Simulation summary

r²SCAN+rVV10 predicts that Cs2PoSe3 (space group Cm) has a volume of the unit cell (12 atoms) of 465.6 Å³. PET-OMat-S (machine-learned potential) predicts that tetragonal Sc2Al2Sn (space group P4/mbm) has a volume of the unit cell (Z = 2) of 208.4 Å³ and a volume per atom of 20.84 Å³. PBEsol predicts that orthorhombic Hf2Ag7Au (space group Amm2) (remark: doubtful: it relaxed to a cell whose proportions differ from the given one's by over 8%) has a volume of the unit cell (20 atoms) of 351.2 Å³. PET-OMat-S (machine-learned potential) predicts that trigonal LiIn2 (space group P-3m1) has a volume of the unit cell (Z = 1) of 70.50 Å³. PBE predicts that LiIr (space group Fd-3m) has a volume of the unit cell of 211.0 Å³ and a number of formula units Z of 8. HSE06 predicts that TiTaNiGe5 (space group P4/mmm) has a volume of the unit cell of 123.6 Å³ and a number of formula units Z of 1. r2SCAN predicts that tetragonal Na4W5O16 (space group I4/mmm) has a volume of the unit cell of 600.5 Å³ and a number of formula units Z of 2. PET-MAD-S 1.6 (machine-learned potential) predicts that tetragonal Ti8Hg (space group I4/mmm) has a volume of the unit cell (Z = 2) of 314.8 Å³ and a volume per atom of 17.49 Å³. PBEsol predicts that tetragonal NbV2 (space group I41/amd) has a volume of the unit cell of 176.7 Å³ and a number of atoms in the cell of 12. MACE-MPA-0 (machine-learned potential) gives rhombohedral Sr2PtGe (space group R3m) a volume of the unit cell (hexagonal axes) of 400.0 Å³ and a number of atoms in the cell of 12. PBEsol predicts that rhombohedral CdHgZn3S5 (space group R3m) has a volume of the unit cell (hexagonal axes, 30 atoms) of 644.4 Å³ and a volume per atom of 21.48 Å³. PBEsol gives cubic YScZnIn (space group F-43m) a volume of the unit cell (Z = 4) of 350.0 Å³. PBEsol predicts that hexagonal TiNbCN (space group P-6m2) has a volume of the unit cell of 47.94 Å³, a number of formula units Z of 1 and a volume per atom of 11.98 Å³. optB88-vdW predicts that rhombohedral GeBi2S2Te2 (space group R3m) has a volume of the unit cell (hexagonal axes, Z = 3) of 622.2 Å³. r²SCAN+rVV10 gives triclinic GaMoSbSe5 (space group P1) a volume of the unit cell (Z = 8) of 1578 Å³. r2SCAN predicts that Ba3ZnTa2O9 (space group P-3m1) has a volume of the unit cell of 206.1 Å³, a number of formula units Z of 1 and a volume per atom of 13.74 Å³. r²SCAN+rVV10 gives tetragonal Pb9TiO11 (space group P4) a volume of the unit cell of 380.5 Å³ and a number of atoms in the cell of 21. PET-MAD-S 1.6 (machine-learned potential) gives orthorhombic Au2SiP2 (space group Cmcm) a volume of the unit cell of 394.1 Å³ and a number of formula units Z of 4. r2SCAN gives monoclinic Pd4AuBi2 (space group C2/m) a volume of the unit cell of 528.6 Å³ and a number of formula units Z of 4. PBEsol predicts that tetragonal YRhAu2 (space group I4/mmm) has a volume of the unit cell of 141.1 Å³ and a number of formula units Z of 2. r2SCAN gives cubic Ag3AlO4 (space group P-43n) a volume of the unit cell of 205.4 Å³ and a number of atoms in the cell of 16. r²SCAN+rVV10 gives cadmium cobaltite spinel a volume of the unit cell (56 atoms) of 576.2 Å³. PBEsol gives Au2S3 (space group Fdd2) a volume of the unit cell (Z = 8) of 816.3 Å³ and a volume per atom of 20.41 Å³. r2SCAN gives orthorhombic MgIr2PtGaGe (space group Pnma) a volume of the unit cell (Z = 4) of 369.8 Å³. rVV10 gives Zr2TaTe6 (space group C2/m) a volume of the unit cell (18 atoms) of 556.6 Å³. r2SCAN predicts that monoclinic Co4ZnGa11 (space group P2/m) has a volume of the unit cell of 243.7 Å³, a number of formula units Z of 1 and a volume per atom of 15.23 Å³. r2SCAN predicts that delafossite LaCuO2 has a volume of the unit cell (hexagonal axes, 12 atoms) of 217.0 Å³. r2SCAN predicts that trigonal ThCu2As2 (space group P-3m1) has a volume of the unit cell (5 atoms) of 99.00 Å³ and a volume per atom of 19.80 Å³. r2SCAN predicts that tetragonal neptunium tetrafluoride (space group I422) has a volume of the unit cell (Z = 2) of 138.3 Å³. MACE-MPA-0+D3(BJ) (machine-learned potential) gives MgZn5S4Se2 (space group P3m1) a volume of the unit cell of 252.9 Å³, a number of atoms in the cell of 12 and a volume per atom of 21.07 Å³. PBEsol predicts that tetragonal TaRhNi2 (space group I-4m2) has a volume of the unit cell of 102.5 Å³ and a number of formula units Z of 2. MACE-MPA-0 (machine-learned potential) gives cubic tin (space group Pm-3n) a volume of the unit cell of 225.1 Å³ and a number of atoms in the cell of 8.